r2SCAN+rVV10 predicts that ZnCdHg2SeS3 (Pmm2) has a magnetization M of 0.00 μB/atom.
r2SCAN+U gives AlFeF6 (P-31c) a magnetization M of 0.00 μB/atom.
r2SCAN gives HfTiPd2 (P21/m) a magnetization M of 0.00 μB/atom.
r2SCAN+U predicts that CdNi12O16H10F4 (C2/m) (remark: the magnetic order is undecided) has a magnetization M of 0.19 μB/atom.
PBEsol predicts that a (1 0 0) slab of CrHf2Si2 (P4/mbm) (6.4 Å slab) has a magnetization M of 0.47 μB/atom.
r2SCAN+rVV10 predicts that PuK2CsI6 (R3) has a magnetization M of 0.50 μB/atom.
r2SCAN gives CsBeVS3 (P21/m) (remark: the magnetic order is undecided) a magnetization M of 0.33 μB/atom.
r2SCAN gives MnRhIr4 (C2/m) a magnetization M of 0.00 μB/atom.
r2SCAN+U predicts that In2Cr3O8 (C2/m) has a magnetization M of 0.00 μB/atom.
r2SCAN gives InFe2Ti3 (P4/mmm) a magnetization M of 0.15 μB/atom.
r2SCAN+rVV10 predicts that ZrInAgS4 (P4122) has a magnetization M of 0.00 μB/atom.
r2SCAN gives TiNiS2 (Pnma) a magnetization M of 0.00 μB/atom.